Mg<sub>2</sub>Ga<sub>2</sub>O<sub>5</sub> in P2<sub>1</sub>/m, No. 11 by DFT (r2SCAN) => cell volume (72 atoms) 717.1 Å³, volume per atom 9.960 Å³
ilmenite-type ZnSnO<sub>3</sub> by DFT (LDA) => cell volume (hexagonal axes) 335.3 Å³, number of atoms in the cell 30
ZrTaMo<sub>2</sub>Si<sub>4</sub> in Pmm2, No. 25 by PET-OMat-S (machine-learned potential) => cell volume 127.3 Å³, number of formula units Z 1
AuGaGeTe<sub>2</sub>Se<sub>2</sub> in C2, No. 5 by DFT (PBE) => cell volume (14 atoms) 406.3 Å³
NbNi<sub>3</sub>Zn<sub>2</sub>Sb<sub>3</sub> in Imm2, No. 44 by DFT (PBE) => cell volume (Z = 2) 321.3 Å³, volume per atom 17.85 Å³
Ta<sub>8</sub>Si<sub>3</sub>C in P422, No. 89 by r2SCAN+rVV10 => cell volume 181.9 Å³, number of atoms in the cell 12, volume per atom 15.16 Å³
Pt<sub>3</sub>Rh in Pm-3m, No. 221 by rSCAN => cell volume (Z = 1) 59.76 Å³, volume per atom 14.94 Å³
AlB2-type TiB<sub>2</sub> by DFT (PBE) => cell volume 25.70 Å³, number of formula units Z 1
Hg<sub>2</sub>BeSSe<sub>2</sub> in P3m1, No. 156 by r2SCAN+SOC => cell volume (12 atoms) 285.5 Å³
Rb<sub>2</sub>Th<sub>4</sub>SbO<sub>4</sub>(AsO<sub>4</sub>)<sub>5</sub> in C2, No. 5 by DFT (r2SCAN) => cell volume 1084 Å³, number of formula units Z 2
CaPd<sub>2</sub>Sn in P4/mmm, No. 123 by vdW-DF3-opt2 => cell volume 76.26 Å³, number of formula units Z 1
Ge<sub>2</sub>N<sub>2</sub>O in Imm2, No. 44 by DFT (PBE) => cell volume 143.3 Å³, number of atoms in the cell 10, volume per atom 14.33 Å³
Ni<sub>2</sub>GeSi in P2<sub>1</sub>/m, No. 11 by DFT (PBE) => cell volume 104.0 Å³, number of atoms in the cell 8, volume per atom 13.00 Å³
Li<sub>2</sub>LuAlO<sub>4</sub> in I-42m, No. 121 by DFT (r2SCAN) => cell volume (Z = 2) 161.1 Å³
CsCdInP<sub>2</sub> in C2/m, No. 12 by DFT (PBEsol) => cell volume (Z = 4) 597.9 Å³
SnO in P2<sub>1</sub>3, No. 198 by DFT (r2SCAN) => cell volume 145.4 Å³, number of formula units Z 4
NbNi<sub>3</sub>Si<sub>2</sub> in C2/m, No. 12 by DFT (r2SCAN) => cell volume (36 atoms) 446.1 Å³
BeZnS<sub>2</sub> in I-42d, No. 122 by DFT (PBEsol) => cell volume 263.3 Å³, number of formula units Z 4, volume per atom 16.46 Å³
LiTlRhMo<sub>2</sub>O<sub>3</sub>(PO<sub>4</sub>)<sub>3</sub> in P2<sub>1</sub>/m, No. 11 by r2SCAN+U => cell volume (46 atoms) 593.9 Å³
tetragonal TbNi₂Sb₂ in P4/nmm by DFT (r2SCAN) => cell volume (Z = 2) 191.8 Å³
FeCoSn<sub>4</sub> in I422, No. 97 by DFT (r2SCAN) => cell volume 228.4 Å³, number of atoms in the cell 12
Cu by DFT (PBEsol) => cell volume (4 atoms) 45.58 Å³, volume per atom 11.39 Å³
HgZnSeTe in Pmn2<sub>1</sub>, No. 31 by Stillinger-Weber (force field) => cell volume 222.4 Å³, number of atoms in the cell 8
Al<sub>2</sub>Ti<sub>7</sub>O<sub>15</sub> in C2/m, No. 12 by DFT (r2SCAN) => cell volume (Z = 2) 500.6 Å³, volume per atom 10.43 Å³
antifluorite Li<sub>2</sub>Te by DFT (r2SCAN) => cell volume (12 atoms) 277.1 Å³
Sr<sub>4</sub>Pt<sub>2</sub>Pd in R-3m, No. 166 by hybrid DFT (HSE06) => cell volume (hexagonal axes) 605.4 Å³, number of atoms in the cell 21, volume per atom 28.83 Å³
LiV3O4 in P-1 by DFT (r2SCAN) => cell volume (16 atoms) 148.0 Å³, volume per atom 9.250 Å³
Pt by DFT (r2SCAN) => cell volume (4 atoms) 61.16 Å³
BeCO<sub>3</sub> in Cmc2<sub>1</sub>, No. 36 by DFT (r2SCAN) => cell volume (20 atoms) 204.4 Å³
Ti<sub>3</sub>Al<sub>5</sub> in P4/mmm, No. 123 by DFT (r2SCAN) => cell volume (8 atoms) 128.9 Å³
NaAuTe in P2<sub>1</sub>/m, No. 11 by r2SCAN+rVV10 => cell volume (6 atoms) 170.3 Å³
In<sub>3</sub>AlP<sub>4</sub> in I-42m, No. 121 by PET-OMat-S (machine-learned potential) => cell volume 397.5 Å³, number of formula units Z 2, volume per atom 24.84 Å³